Simulation summary

(112)-oriented tantalum arsenide surface (space group I41md)
functional: DFT (r2SCAN)
surface formation energy: 2.01 J/m²

(0001)-oriented manganese antimonate surface (space group P321)
functional: r2SCAN+U
remark: may be polar
surface formation energy: 1.25 J/m²

(100)-oriented CdHg4Te5 surface (space group Imm2), 6.9 Å thick film
functional: DFT (r2SCAN)
remark: doubtful: the cells may differ in a second way, such as a distortion that only some of them made, so their differences needn't come from the stated change
surface formation energy: 0.19 J/m²

(010)-oriented Li3Tl2Cd6InTe4Se8 surface (space group P2)
functional: r2SCAN+rVV10
surface formation energy: 0.38 J/m²

SrTa2O6 (space group C2/m), (10-1) surface, ending in O over O and Ta
functional: DFT (r2SCAN)
surface formation energy: 0.67 J/m²

(102)-oriented dilithium naphthalenedicarboxylate surface (space group P21/c), terminated by 2 H over O
functional: r2SCAN+rVV10
surface formation energy: 0.19 J/m²

(100)-oriented AgCuAl surface (space group I4mm), 6.3 Å thick film
functional: MACE-MPA-0 (machine-learned potential)
surface formation energy: 1.16 J/m²

(10-14)-oriented Ba2BiNbO6 surface (space group R-3)
functional: r2SCAN+rVV10
surface formation energy: 0.83 J/m²

(10-10)-oriented SrMg2N2 surface (space group P63/mmc)
functional: DFT (r2SCAN)
remark: may be polar
surface formation energy: 1.91 J/m²

(100)-oriented CuZrP2 surface (space group P4/nmm), 7.1 Å thick film
functional: DFT (r2SCAN)
surface formation energy: 1.45 J/m²

(331)-oriented Ba2Ru2O7 surface (space group Fd-3m)
functional: DFT (r2SCAN)
surface formation energy: 0.43 J/m²

zinc-blende AlP (space group F-43m), (110) surface
functional: r2SCAN+rVV10
surface formation energy: 1.17 J/m²

(11-20)-oriented In3GaPSb3 surface (space group R3m), 6.6 Å thick film
functional: DFT (PBEsol)
surface formation energy: 0.49 J/m²

(110)-oriented Sm2Au9Al3 surface (space group C2/c)
functional: DFT (r2SCAN)
surface formation energy: 1.04 J/m²

(11-20)-oriented Hf2Ta2Al3 surface (space group P6/mmm)
functional: DFT (r2SCAN)
surface formation energy: 2.15 J/m²

(105)-oriented Sr3GeBr2 surface (space group Immm)
functional: DFT (r2SCAN)
surface formation energy: 0.33 J/m²

(101)-oriented tetragonal lanthanum vanadate surface, terminated by La over 2 O
functional: DFT (r2SCAN)
surface formation energy: 0.93 J/m²

Pt7Ag4 (space group C2/m), (001) surface, 13.4 Å film
functional: HISS
remark: doubtful: it includes the strain energy of another functional's geometry
surface formation energy: 1.59 J/m²

(101)-oriented CuAuInAlTe4 surface (space group I-4)
functional: r2SCAN+rVV10
surface formation energy: 0.40 J/m²

(100)-oriented ZrPd7As2 surface (space group I4/mmm), 6.1 Å thick film
functional: r2SCAN+D3(BJ)-ATM
surface formation energy: 1.58 J/m²

(103)-oriented LaAgSb2 surface (space group P4/nmm)
functional: DFT (r2SCAN)
surface formation energy: 0.77 J/m²

potassium tetrafluoroargentate(II) (space group P21/c), (010) facet, terminated by F over K
functional: DFT (r2SCAN)
surface formation energy: 0.42 J/m²

(100)-oriented FeNiAl2 surface (space group P4/mmm)
functional: DFT (r2SCAN)
surface formation energy: 2.09 J/m²

(111)-oriented CsNa3S10 surface (space group P21/c)
functional: DFT (r2SCAN)
remark: perhaps lowered by a distortion
surface formation energy: 0.20 J/m²